Simulation summary

Within r2SCAN+rVV10, K2CeNp2S6 (C2/m) is found to have a Ce-projected spin moment magnitude from a calculation with spin-orbit coupling of 0.70 Bohr magnetons, a Np-projected spin moment magnitude from a calculation with spin-orbit coupling of 3.28 Bohr magnetons and a total spin magnetic moment with spin-orbit coupling of 7.72 μB per formula unit.
Within r2SCAN+U, Ba2MnV2O8(OH) (P21/m) is found to have an elastic constant C44 of 36.2 GPa, an elastic constant C55 of 35.7 GPa, an elastic constant C66 of 43.8 GPa, an elastic constant C15 of -17.2 GPa, an elastic constant C25 of -4.7 GPa and an elastic constant C35 of -2.5 GPa.
Within r2SCAN+rVV10, Tl6SBr4 (P4/mnc) is found to have a formation energy relative to the convex hull of 0.0 meV per atom, a cohesive energy of 2.92 eV atom⁻¹, a volumetric mass density of 7.55 g/cc and a ΔHf (incl. SOC) of -0.740 eV atom⁻¹. Experiment gives it a formation enthalpy of -791.3 kJ/mol (298 K, EMF).
TiTa (P4/nmm) was studied in r²SCAN, where its principal EFG component Vzz at the Ti site equals 0.41 ×10²¹ V/m², its Ti-site field-gradient asymmetry parameter equals 0.19, its magnitude of e²qQ/h at the Ti site equals 2.44 MHz, its max. NQR freq. (Ti) equals 0.520 MHz, its principal EFG component Vzz at the Ta site equals -6.14 ×10²¹ V/m² and its Ta-site field-gradient asymmetry parameter equals 0.17.
Mn2NiGaC (P4/mmm) was studied in r²SCAN, where its magnetic moment equals 0.0 Bohr magnetons per atom.
Ba2AgSb (Fm-3m) was studied in r2SCAN+rVV10, where its electron band mass equals 0.20 mₑ.
Within r2SCAN+U+rVV10, KFeBr3 (Pnma) is found to have an electron DOS effective mass of 15 mₑ, an effective density of states in the conduction band at 300 K of 1.5e+21 cm^-3, a gap to the next-higher conduction band in the same spin channel of 0.00 eV, a hole mass of 3.6 mₑ, a density of states effective mass of holes of 5.6 mₑ and an effective density of states at the valence band edge at 300 K of 3.3e+20 cm^-3.
Within r2SCAN+SOC, RbLaCdSe3 (Cmcm) is found to have an energy separation of the spin-split valence bands of 0.00 meV, a k-linear spin-splitting coefficient of the valence band of 0.00 eV Å, a spin-splitting energy ΔE (CB) of 0.00 meV and a SOC-induced spin-splitting parameter α (conduction band) of 0.00 eV Å.